Simulation summary

[hybrid DFT (HSE06)] Au12FeIn3 [P4/mmm, no. 123] (remark: doubtful: it includes the strain energy of another functional's geometry): formation energy from the elements = -0.09 eV atom⁻¹
[r2SCAN+U] FOV [P1, no. 1]: formation energy from the elements = -2.79 eV atom⁻¹
[r2SCAN+rVV10] Y2SnTe4 [C2/m]: formation energy from the elements = -1.23 eV atom⁻¹
[MACE-MPA-0 (machine-learned potential)] BaZnBi2 [I4/mmm] (remark: doubtful: it relaxed to a cell whose proportions differ from the given one's by over 8%): formation energy from the elements = -0.50 eV atom⁻¹
[DFT (r2SCAN)] full-Heusler LuNi2Sn: formation energy from the elements = -0.48 eV atom⁻¹
[DFT (r2SCAN)] Mo2Nb2Ta3 [R-3m, no. 166]: formation energy from the elements = -0.09 eV atom⁻¹
[HSE06+D3] PoS23Sn12 [P1, no. 1]: formation energy from the elements = -0.39 eV atom⁻¹
[MACE-MPA-0 (a learned potential that was trained on PBE), at its own relaxed structure and not DFT's] Cl3Ta [C2/m, no. 12]: formation energy from the elements = -1.15 eV atom⁻¹; vs experimental value: Cl3Ta (phase not stated): formation enthalpy -130.5 kcal/mol (298 K)
[DFT (r2SCAN)] EuAgMo2O8 [I-4]: formation energy from the elements = -2.20 eV atom⁻¹
[DFT (PBEsol)] BiCu2Sn4 [R-3m, no. 166]: formation energy from the elements = 0.02 eV atom⁻¹
[DFT (r2SCAN)] Zr2(PO4)2(SO4) [Cc]: formation energy from the elements = -2.71 eV atom⁻¹
[r2SCAN+rVV10] AgCl6NaSn [P-31c, no. 163]: formation energy from the elements = -1.31 eV atom⁻¹
[DFT-LDA] Ni7Ti2 [C2/m, no. 12] (remark: doubtful: it includes the strain energy of another functional's geometry): formation energy from the elements = -0.36 eV atom⁻¹
[DFT (r2SCAN)] Ag4Mg3 [R-3, no. 148]: formation energy from the elements = -0.17 eV atom⁻¹
[DFT (PBEsol)] BaSrBi2S5 [Cm]: formation energy from the elements = -1.14 eV atom⁻¹
[DFT (r2SCAN)] Li5O8Rh3 [P-1, no. 2]: formation energy from the elements = -1.56 eV atom⁻¹
[PBEsol+D3(BJ)] Cd2Al2Te4Se [P-3m1] (remark: doubtful: it includes the strain energy of another functional's geometry): formation energy from the elements = -0.26 eV atom⁻¹
[DFT (r2SCAN)] Cu2F6In [C2/m, no. 12]: formation energy from the elements = -2.05 eV atom⁻¹
[DFT (r2SCAN)] AuIr4La2Sb3 [P-4m2, no. 115]: formation energy from the elements = -0.66 eV atom⁻¹
[DFT (r2SCAN)] Au8Cu2V [C2/m, no. 12]: formation energy from the elements = -0.02 eV atom⁻¹
[rVV10] HfMoSe8Sn2 [C2/m, no. 12] (remark: not the ground state): formation energy from the elements = -0.51 eV atom⁻¹
[DFT (r2SCAN)] Ag2Ga2SSe3 [C2, no. 5]: formation energy from the elements = -0.57 eV atom⁻¹
[WC] LuAgZn2 [Fm-3m] (remark: doubtful: it includes the strain energy of another functional's geometry): formation energy from the elements = -0.26 eV atom⁻¹
[DFT (r2SCAN)] Hf2NiRu [P4/mmm, no. 123]: formation energy from the elements = -0.60 eV atom⁻¹
[DFT (r2SCAN)] Ga4Pd13Y6 [Im-3m, no. 229]: formation energy from the elements = -0.91 eV atom⁻¹
[hybrid DFT (HSE06)] C2P2VZr3 [P-3m1, no. 164]: formation energy from the elements = -1.09 eV atom⁻¹
[DFT (r2SCAN)] Fe2MnSn3 [Cmmm, no. 65]: formation energy from the elements = 0.02 eV atom⁻¹
[DFT (r2SCAN)] Al3Cu2NiScZr2 [Amm2, no. 38]: formation energy from the elements = -0.56 eV atom⁻¹
[DFT (r2SCAN)] CrMnMo [Imma, no. 74]: formation energy from the elements = 0.23 eV atom⁻¹
[DFT-LDA] RhAsTe [Pmn21]: formation energy from the elements = -0.47 eV atom⁻¹
[DFT (r2SCAN)] Au4LaPd [P-6m2, no. 187]: formation energy from the elements = -0.57 eV atom⁻¹
[r2SCAN+rVV10] CdCs3I4NO3 [Pnma, no. 62]: formation energy from the elements = -1.27 eV atom⁻¹